Formula & Space group & Case & Theory & Result \\
\hline
Ca-Zn-Sn compound CaZnSn & P6$_{3}$mc & (10$\bar{1}$0) slab, terminated by half a layer of Ca over ZnSn & r2SCAN & outward relaxation of surface Ca atoms relative to the slab center -0.24 Å \\
Ir$_{4}$Rh$_{4}$Zn$_{4}$Al$_{3}$Ge & P$\bar{4}$2m & - & PBEsol & E$_{form}$ -0.63 eV/atom \\
cesium rubidium vanadium bromide (Cs$_{3}$Rb$_{3}$VBr$_{8}$) & R$\bar{3}$m & - & r2SCAN+U+rVV10 & average volume per atom 43.4 Å³ per atom \\
calcium zinc tin oxide (Ca$_{23}$ZnSn$_{4}$O$_{32}$) & Cmmm & (001) slab & PBEsol & surface formation energy 0.72 J/m2 \\
Ba$_{2}$HI$_{2}$F & P$\bar{4}$m2 & absolute temperature 600 K & r2SCAN+rVV10 & percentage ratio of third-order to harmonic forces under classical thermal sampling 28; four-phonon percentage of the total scattering rate of heat-carrying phonons 27; percentage of κ$_{lat}$ carried by phonon coherences 12 \\
MgZn$_{4}$Se$_{3}$Te$_{2}$ & Cm & +2% (001) biaxial strain & r2SCAN & lattice parameter a 14.11 Å; b-axis lattice constant 4.266 Å; c lattice constant 10.22 Å; ρ$_{calc}$ 4.917 g/cc; average nearest-neighbour interatomic distance 2.517 Å; smallest first-neighbour distance of zinc 2.464 Å \\
BaRuO4Cl & P-1 & - & HSE06 & calculated band gap 1.59 eV \\
Cd4Te3O11(TeO3) & P-1 & - & HSE06 & calculated smallest direct gap 3.62 eV; calculated band-gap energy (incl. SOC) 3.60 eV; calculated spin-orbit-corrected direct band-gap energy 3.61 eV \\